Q: What does the Boltzmann equation for a metal (r2SCAN, scaled by Ziman's formula, with PBEsol's spin-orbit correction) give for ordered TaW$_{0.5}$Mo$_{1.5}$ in P4mm (spin-orbit: if heavy)?
A: The phonon-limited resistivity at 77 K by Ziman's formula in r2SCAN, with any correction for spin-orbit coupling is 0.57 μΩ cm.

Q: What does r²SCAN give for NaNdS$_2$O$_8$ in P$\bar{1}$?
A: The highest phonon frequency is 1248 cm-1, the highest longitudinal phonon frequency at gamma is 1248 cm-1, the mean phonon frequency is 479 cm-1, the Debye temperature of the mean phonon frequency is 918 K, the widest phonon gap is 303 cm-1 and the zero point energy is 89.0 meV/atom.

Q: What does r²SCAN give for RhScCa$_2$O$_6$ in P2$_1$/c?
A: The net magnetic moment is 0.20 μB/atom.

Q: What does r2SCAN with HSE06 band edges give for the interface between TaTi and a-ZrO$_2$ (remark: a learned potential made the glass; doubtful)?
A: The hole barrier is 4.079 eV.

Q: What does r²SCAN give for Ni$_2$Sc$_2$GeSi in P$\bar{6}$m2?
A: The elastic constant C44 is 78.33 GPa, the Poisson's ratio (Hill average) is 0.257, the longitudinal speed of sound in a polycrystal is 6.352 km/s, the transverse speed of sound in a polycrystal is 3.635 km/s and the elastic Debye temperature is 485.7 K.

Q: What does r²SCAN give for NiP in Cmc21?
A: The absorption of a small sphere in water (400 to 700 nm) is 14 μm²/μm³ and the absorption of a small sphere in water (700 to 1350 nm) is 4.6 μm²/μm³.

Q: What does r2SCAN, with a whole hole give for Ruddlesden-Popper distrontium titanate (element: O, hole: whole)?
A: The first inflection of the O K edge with a whole hole is 530.0 eV, the first peak of the O K edge with a whole hole is 531.2 eV, the cross-section at the first peak of the O K edge with a whole hole is 0.446 Mb and the tallest peak of the O K edge with a whole hole is 535.8 eV.

Task: estimate the r²SCAN result for AlLi$_3$As$_2$ in Ibam.
Answer: electron mass (along b) 0.40 m_e, electron mass (along a) 0.59 m_e and electron mass (along c) 1.4 m_e

Task: estimate the r²SCAN result for Hf3CS3 in P21/m (remark: metallic, and in good metals electrons carry most of the heat).
Answer: bulk over shear modulus 1.32, longitudinal sound speed 4.78 km/s, transverse sound speed 2.93 km/s, mean sound speed 3.23 km/s, Debye temperature 370 K and minimum lattice thermal conductivity 0.87 W/(m K)

Q: What does r²SCAN give for PmCeN$_2$ in R$\bar{3}$m (remark: 4f moments left out; the magnetic order is undecided)?
A: The largest atomic moment is 0.56 μB, the magnetisation is 0.00 T, the size of the spin polarisation at Fermi level is 0.00 % and the lead of parallel spins over the best other order is 0.0 meV per magnetic atom.

Q: What does r2SCAN+U+rVV10 give for Cs2InVBr6 in Fm-3m?
A: The net magnetic moment is 0.00 μB/atom.

Task: estimate the r²SCAN result for ZnBe$_3$S$_2$Se$_2$ in R3m.
Answer: hole mass (harmonic mean over directions) 0.457 m_e

Task: estimate the r2SCAN+U result for VNa$_2$F$_5$ in C2/c.
Answer: electrons per atom (filled shells, V 3d) 2.9, band centre from the valence band top (filled shells, V 3d) -2.29 eV, electrons per atom (filled shells, F 2p) 5.7 and band centre from the valence band top (filled shells, F 2p) -4.59 eV

Task: estimate the HSE result for In3GaO6 in R-3.
Answer: lattice thermal conductivity in its best direction at 300 K by the Boltzmann equation in HSE06 11.61 W/(m K)

Task: estimate the r2SCAN+rVV10 result for Rb3Ca2NpS6 in C2/m.
Answer: site moments (Np) 2.39 μB

Task: estimate the DD-RSH-CAM result for interstitial Ba in BaTeO3 in P21/m (remark: further charges may be stable).
Answer: transition level above valence band (+2/+1) 4.18 eV and transition level below conduction band (+2/+1) 0.90 eV